Within DFT-r2SCAN, Cu4Au4Al3 in I4/mmm is found to have an enthalpy of formation of -0.24 eV atom⁻¹. Zr$_{6}$AlGa$_{2}$C$_{3}$ in C2/m, monoclinic was studied in DFT-HSE06, where its enthalpy of formation equals -0.83 eV atom⁻¹. Y$_{6}$AgGa$_{5}$ in Cmmm, orthorhombic was studied in DFT-r2SCAN, where its enthalpy of formation equals -0.61 eV atom⁻¹. Lu5Si3 in P63/mcm was studied in optB88-vdW, where its enthalpy of formation equals -0.69 eV atom⁻¹. Within DFT-r2SCAN, TaPd2 in Immm is found to have an enthalpy of formation of -0.46 eV atom⁻¹. Within DFT-r2SCAN, Li4HfRuO6 in C2 is found to have an enthalpy of formation of -2.33 eV atom⁻¹. Within r²SCANh, RbAg$_{7}$B$_{24}$O$_{40}$ in P1, triclinic is found to have an enthalpy of formation of -2.25 eV atom⁻¹. Within DFT-r2SCAN, BeI$_{2}$ in Pna2$_{1}$, orthorhombic is found to have an enthalpy of formation of -0.65 eV atom⁻¹. When BeI2 (phase not stated) is measured, the formation enthalpy is -192.5 kJ/mol (298.15 K). RbLiCoO$_{3}$ in Cmcm, orthorhombic was studied in r²SCAN+U, where its enthalpy of formation equals -1.45 eV atom⁻¹. Within r²SCAN+rVV10, W2VReTe8 in Imm2 is found to have an enthalpy of formation of -0.15 eV atom⁻¹. Within r²SCAN+U, MnSc$_{2}$TiO$_{6}$ in R3, rhombohedral is found to have an enthalpy of formation of -3.36 eV atom⁻¹. Tl$_{2}$PaBr$_{4}$F$_{2}$ in C2/m, monoclinic was studied in r²SCAN+rVV10, where its enthalpy of formation equals -2.01 eV atom⁻¹. NbWB2 in I41md was studied in DFT-r2SCAN, where its enthalpy of formation equals -0.64 eV atom⁻¹. Within BEEF-vdW, Nb$_{3}$TeSe$_{5}$ in Cm, monoclinic (remark: doubtful: it includes the strain energy of another functional's geometry) is found to have an enthalpy of formation of -0.74 eV atom⁻¹. Within RPA@r²SCAN, TiNb$_{2}$N$_{3}$ in Cm, monoclinic is found to have an enthalpy of formation of -1.27 eV atom⁻¹. KLiHg$_{2}$I$_{6}$ in R$\bar{3}$, rhombohedral was studied in r²SCAN+rVV10, where its enthalpy of formation equals -0.77 eV atom⁻¹. Al$_{4}$NAs$_{2}$Sb in I$\bar{4}$, tetragonal was studied in LAK (remark: doubtful: it includes the strain energy of another functional's geometry), where its enthalpy of formation equals -0.48 eV atom⁻¹. Within r²SCAN+rVV10, Sr$_{2}$CaBiN in P4/mmm, tetragonal is found to have an enthalpy of formation of -1.14 eV atom⁻¹. Within SevenNet-0 (machine-learned potential), K$_{2}$NaAuF$_{6}$ in Fm$\bar{3}$m, cubic is found to have an enthalpy of formation of -2.08 eV atom⁻¹. Within r²SCAN+D3(BJ), CsCdInP2 in C2/m (remark: doubtful: it includes the strain energy of another functional's geometry) is found to have an enthalpy of formation of -0.38 eV atom⁻¹. Within r²SCAN+rVV10, Zn$_{3}$SbI$_{3}$ in Pm, monoclinic is found to have an enthalpy of formation of -0.43 eV atom⁻¹. Within DFT-r2SCAN, Ca$_{3}$MgAg$_{3}$ in C2/m, monoclinic is found to have an enthalpy of formation of -0.26 eV atom⁻¹. Sr$_{3}$ScIrO$_{6}$ in R$\bar{3}$c, rhombohedral was studied in DFT-r2SCAN, where its enthalpy of formation equals -2.79 eV atom⁻¹. Within r²SCAN+rVV10, Ta2SiTe4 in P21/c is found to have an enthalpy of formation of -0.45 eV atom⁻¹.